r2SCAN+rVV10 gives Li(110) [Im-3m]/Nb2C(100) [Pnma] a separation work of 2.24 J/m2, a shortest interfacial contact distance of 2.10 angstrom and a work function of Li minus that of Nb2C of -0.290 eV.
AMSET without the carriers' screening of phonons (r2SCAN's bands fitted to HSE06's, with spin-orbit coupling) gives cadmium thiogallate (CdGa2S4) a relative contribution of polar optical phonons to electron scattering in the pure crystal at 900 K of 95 %, an AMSET peak σS² along the most favourable axis divided by σS² along the least favourable axis at equal n-type doping and 900 K of 1.2, an AMSET-calculated best-axis power factor (PF) at 900 K, maximized over electron concentration of 4.1 μW/(cm K²), a σ (AMSET, ne = 10¹⁹ cm⁻³, T = 900 K) of 43 S/cm and an electron mobility at n = 10¹⁹ cm⁻³ and 900 K (AMSET) of 27 cm² V⁻¹ s⁻¹.
HSE06 gives KSeO2F (space group P21/m) a volume of 19.4 Å^3/atom.
r2SCAN predicts that AcMoO4Br (space group C2/m) has an energy above the hull (EAH) of 34 meV per atom, a cohesive energy (E_coh) of 5.83 eV/atom, a ρ_calc of 5.16 g/cc and a formation enthalpy with spin-orbit coupling of -2.700 eV/atom.
r2SCAN gives amorphous Mo79W21 (remark: a learned potential made the glass) a volumetric mass density of 11.758 g/cc, a mean coordination number ⟨r⟩ of 12.992, a mean bond length of 2.896 angstrom and a formation energy of 0.336 eV/atom.
PBEsol gives CoCu3Ti3Al (space group C222) (remark: doubtful: the average over energy may be far from the value at the Fermi level itself, and can even change the other way) a density of states within about 0.2 eV of the Fermi energy of 0.940 states/eV per atom.
evGW0@r2SCAN gives VNbO5 (space group P4/nmm) a computed electronic band gap of 3.58 eV.
optB88-vdW predicts that a neutral Pb vacancy (VPb) (site 2 of 2) in Pb4CdS5 (space group Immm) (30 atoms per supercell, pure elements as reference) (remark: doubtful: it includes the strain energy of another functional's geometry) has a formation energy of 2.66 eV.
r2SCAN, with independent particles predicts that Lu2RhIr (space group Fm-3m) (gap: HSE06) has an absorber thickness for OD = 3 at λ = 193 nm of 51 nm, a 193 nm refractive index (RI) of the film of 1.77 and an imaginary part of the film's refractive index at 193 nm of 2.11.
r2SCAN+rVV10 with HSE06 band edges predicts that the W(110)/LaPO4(010) interface has a φBn of 3.19 eV.
r2SCAN predicts that the (0001) surface of Hf5Nb2C6O2 (space group R-3m) has a surface formation energy of 0.12 J/m2.
r2SCAN gives Y2Mo2Ge2C (space group C2/m) (remark: metallic, and in good metals electrons carry most of the heat) a ratio of bulk to shear moduli (K/G) of 1.88, a longitudinal speed of sound of 5.83 km s⁻¹, a transverse acoustic velocity of 3.25 km s⁻¹, an average sound speed v_avg of 3.62 km s⁻¹, a ΘD of 411 K and a κ_min of 1.0 W/mK.
r2SCAN+rVV10 gives C13H8Br2ClNO (space group P-1) a N NQCC (absolute value) of 3.79 MHz, a max. NQR freq. (N) of 2.85 MHz, a Vzz(Cl) of 35.2 ×10²¹ V/m², an electric field gradient asymmetry η at the chlorine nucleus of 0.07, a Cl NQCC (absolute value) of 69.6 MHz and a max. NQR freq. (Cl) of 34.8 MHz.
r2SCAN+rVV10 gives La3Pd3Bi4 (space group I-43d) a Drude plasma energy ħΩ_p of 1.62 eV, a Fermi-surface rms average of vF of 1.94 ×10⁵ m/s and a product of resistivity and mean free path of 40.0 ×10⁻¹⁶ Ω m².
r2SCAN with HSE06's shift gives amorphous As48Se52 (remark: a learned potential made the glass) a real part of the refractive index at 1550 nm of 3.003.
HSE06 + SOC predicts that 1T-HfTe2 (space group P-3m1) has a Seebeck coefficient Sa of the undoped material at room temperature of -23 uV/K, a Seebeck coefficient Sa of the undoped material at 600 K of -39 uV/K, a Seebeck coefficient Sa of the undoped material at 900 K of -46 uV/K, an undoped thermopower at room temperature with ∇T along c of -14 uV/K, an undoped thermopower at 600 K with ∇T along c of -2 uV/K and an undoped thermopower at 900 K with ∇T along c of 21 uV/K.
r2SCAN predicts that the VOs(100) surface (space group Pm-3m) (a half layer of V termination above Os) has a sphere-integrated magnetic moment of the topmost vanadium atoms of 1.18 Bohr magnetons.
r2SCAN predicts that SrLa2Zn9 (space group R-3m) has a resistivity × MFP, worst axis of 15.1 ×10⁻¹⁶ Ω m².
r2SCAN+rVV10 gives K2Ge3As3 (space group Pnnm) an energy above the hull (EAH) of 0.0 meV per atom, a cohesive energy (E_coh) of 3.29 eV/atom and a ρ_calc of 4.00 g/cc.
r2SCAN+rVV10 with HSE06 band edges gives PdCu3(111) [Pm-3m] on Cu2HgSiTe4(001) [I-42m] (remark: this method failed a lab check: a barrier's change between two metals on one substrate) a φBn of 0.02 eV and a φBp of 0.67 eV.
r2SCAN+U gives CoCrO3 (space group R-3) a Co–O nearest-neighbor distance of 1.91 angstrom and a Cr–O nearest-neighbor distance of 1.95 angstrom.
r2SCAN predicts that Pd2AgZn (space group P4/mmm) has a heat of formation of -0.39 eV/atom.
r2SCAN gives PdNi2Ge4 (space group R-3m) a heat of formation of -0.24 eV/atom.
r2SCAN gives SrY3Al8 (space group R3m) a modulus of rigidity of 56.9 GPa, a Young's modulus of 136 GPa, a Poisson ratio of 0.20, a ρ_calc of 3.78 g/cc, a bulk modulus (K) of 75.4 GPa and a universal anisotropy index A^U of 0.05.